Simulation summary

ScHfCu4 [P4/mmm, #123] by r2SCAN+SOC => unit-cell volume 89.02 Å³, number of atoms in the cell 6, volume per atom 14.84 Å³
Au2TcI6 [C2/m, #12] by r2SCAN+rVV10 => unit cell volume 682.2 Å³, number of atoms in the cell 18